Computed values

Crystal; Symmetry; Functional; Remark; Result
Zr5FeZn4; P4/mmm; DFT-LDA; -; "cell volume V 168.3 Å³; number of formula units Z 1"
GdCu4Ga; F-43m; DFT (PBEsol); -; "unit cell volume 348.1 Å³; number of formula units Z 4"
KSbCl4; C2/m; PBEsol+D3; doubtful: it relaxed to a cell whose proportions differ from the given one's by over 8%; "unit cell volume (Z = 2) 328.9 Å³; volume per atom 27.41 Å³"
magnesite (magnesium carbonate); -; MACE-MPA-0 (machine-learned potential); -; "volume of the unit cell (hexagonal axes) 289.9 Å³; number of formula units Z 6"
CsAl5S8; I-4m2; r2SCAN meta-GGA; -; "volume of the conventional unit cell 640.6 Å³; number of formula units Z 2; volume per atom 22.88 Å³"
Fe5Al3; Im-3m; EAM (force field); -; "conventional cell volume 206.4 Å³; number of formula units Z 2"
Ba4Ir3O10; P2_1/c; r2SCAN meta-GGA; -; "cell volume V 510.0 Å³; number of formula units Z 2"
Ga3Al2P4As; R3m; SevenNet-l3i5 (machine-learned potential); -; "cell volume (hexagonal axes) 638.5 Å³; number of formula units Z 3"
Sc2ZrZn; P4/mmm; DFT (PBEsol); -; "volume of the unit cell 81.34 Å³; number of atoms in the cell 4"
KTaO3 (potassium tantalum oxide); Cmmm; PET-OMat-S (machine-learned potential); -; "unit cell volume 275.7 Å³; number of formula units Z 4"
PbSn2HgTe4; Cmmm; PET-MAD-S 1.6 (machine-learned potential); -; unit cell volume (16 atoms) 513.0 Å³
PtCu3; Pm-3m; DFT (PBEsol); -; "unit cell volume (4 atoms) 49.37 Å³; volume per atom 12.34 Å³"
NbSiAs2Te; P3m1; r2SCAN+rVV10; -; cell volume (Z = 1) 118.1 Å³
HfTi3O8; P-4m2; PET-MAD-S 1.6 (machine-learned potential); -; "conventional cell volume 122.6 Å³; number of formula units Z 1"
VS2 (vanadium(IV) sulfide); R-3m; rev-vdW-DF2; -; "volume of the conventional unit cell (hexagonal axes) 154.2 Å³; number of atoms in the cell 9; volume per atom 17.13 Å³"
Ga2Se2Te; I4_1md; HSE06 hybrid DFT; -; "unit cell volume 588.1 Å³; number of atoms in the cell 20"
InScPBr; P4mm; rev-vdW-DF2; -; volume of the unit cell (Z = 1) 110.8 Å³
YZrNi4; F-43m; r2SCAN meta-GGA; -; "cell volume V 345.4 Å³; number of formula units Z 4"
Nb6VPd; I4/mmm; r2SCAN meta-GGA; -; "volume of the unit cell 273.4 Å³; number of formula units Z 2"
CuP2MoSe6; C2; r2SCAN+rVV10; -; "unit cell volume (Z = 2) 456.1 Å³; volume per atom 22.80 Å³"
Zr3Mo2Co2Si2; R-3m; r2SCAN meta-GGA; -; conventional cell volume (hexagonal axes, Z = 3) 450.6 Å³
ZrTi3Mn2; P4/mmm; BEEF-vdW; -; "conventional cell volume 93.37 Å³; number of formula units Z 1"
ScBi; Pm-3m; r2SCAN meta-GGA; -; cell volume (Z = 1) 51.30 Å³
Hf2Ge; I4/mcm; r2SCAN meta-GGA; -; unit cell volume (12 atoms) 230.3 Å³